Computed values

rhombohedral Li<sub>3</sub>Pt<sub>2</sub>In<sub>3</sub> (R3m) by r²SCAN -> D(E<sub>F</sub>) with spin-orbit interaction 0.30 per eV per atom
rhombohedral Cu<sub>2</sub>OsBr<sub>6</sub> (R-3) by r2SCAN+rVV10 -> D(E<sub>F</sub>) with spin-orbit interaction 0.20 per eV per atom
tetragonal Hf<sub>2</sub>Ni<sub>9</sub>Te (P4/mmm) by r²SCAN -> D(E<sub>F</sub>) with spin-orbit interaction 0.38 per eV per atom
orthorhombic V<sub>2</sub>WSi<sub>6</sub> (C222) by r²SCAN -> D(E<sub>F</sub>) with spin-orbit interaction 0.37 per eV per atom, atomisation energy per atom including spin-orbit effects 5.37 eV atom⁻¹
orthorhombic MnCu<sub>4</sub>Au (Cmmm) by r²SCAN -> D(E<sub>F</sub>) with spin-orbit interaction 0.34 per eV per atom
tetragonal Fe<sub>4</sub>Pd<sub>15</sub>Pt (P4/mmm) by r²SCAN -> D(E<sub>F</sub>) with spin-orbit interaction 0.67 per eV per atom
La2Cu3Sn6 (Cmcm) by r²SCAN -> D(E<sub>F</sub>) with spin-orbit interaction 0.30 per eV per atom
BaPtGa4 (Cmcm) by r²SCAN -> D(E<sub>F</sub>) with spin-orbit interaction 0.33 per eV per atom